Formula	Space group	System	Theory	Remark	Result	measured
chromium titanium aluminium carbide (TiCr₂AlC₂)	P6₃/mmc	+1% uniaxial strain parallel to [0001]	PBEsol+DMFT	-	largest persistent d-electron local moment in the paramagnet 0.549 μB; maximum instantaneous local moment of a d shell 1.984 μB; quasiparticle mass enhancement factor m*/mb 1.537	-
smithsonite (zinc(II) carbonate)	-	-	r²SCAN	-	E_above_hull 0.0 meV/atom; E_coh per atom 5.10 eV per atom; density 4.46 g/cm3	density 4.4343 g/cm³ (smithsonite, X-ray)
Au3SnP7	P21/m	-	r2SCAN+SOC	The undoped crystal's own electrons and holes change the coefficient by 10 μV/K or more up to 10¹⁹ per cm³ at 300 K, up to 10²⁰ at 600 K and up to 10²⁰ at 900 K, and the second set's often at heavier doping and lower temperature too. Those values, of which some even have their sign reversed, hang on the gap, and on giving electrons and holes the same relaxation time. r2SCAN usually makes a gap too narrow. HSE06 gives these bands a gap of 0.47 eV	electrical conductivity divided by relaxation time (undoped, third-best conducting axis, 300 K) 0.063 ×10¹⁸ per Ω m s; electrical conductivity divided by relaxation time (undoped, third-best conducting axis, 600 K) 0.60 ×10¹⁸ per Ω m s; electrical conductivity divided by relaxation time (undoped, third-best conducting axis, 900 K) 1.7 ×10¹⁸ per Ω m s	-
FeRuIr6	Cmmm	-	MACE-MPA-0 (machine-learned potential)	not the ground state	E_form 0.0 eV per atom	-
YRu₄B₄	P4₂/n	-	r²SCAN	-	C11 306 GPa; C12 215 GPa; C13 188 GPa; C33 427 GPa; C44 111 GPa; C66 100 GPa	-
Mg3In2Ga	Cmmm	(010) surface, 20.4 Å film	r²SCAN	-	computed energy band gap 0.0 eV	-
MnTa4S8	P63/mmc	-	r²SCAN	-	mean atomic volume 19 Å³/atom	-
MgCdSi2As4	I-4	Mg vacancy, in the growth that favours it most	r2SCAN with HSE06 band edges	further charges may be stable	defect formation energy ΔHD,q (q = -1, EF = EV) 2.43 eV; defect formation energy ΔHD,q (q = -2, EF = EV) 3.13 eV	-
Sr₃CrSb₂O₉	P3̄m1	-	r2SCAN+U	-	ρλ product along the least favorable axis 72.9 ×10⁻¹⁶ Ω m²; current spin polarization 11 %	-
Li₃TbBi₂	P3̄m1	holes	HSE	-	largest ratio of power factor to scattering time at 300 K with a thermopower of at least 100 μV/K in magnitude 3.6 ×10¹⁰ W/(m K² s)	-
yttrium oxide bromide (YOBr)	R3̄m	-	r2SCAN+D3(BJ)	-	single-crystal elastic constant C13 13.45 GPa; single-crystal elastic constant C33 41.45 GPa; single-crystal elastic constant C44 8.53 GPa; Poisson's ratio (Voigt–Reuss–Hill average) 0.282	-
Sc₃PtGa₅	P6̄2m	-	HSE	-	lowest optical phonon frequency at Γ (imaginary shown as negative) 98.07 1/cm	-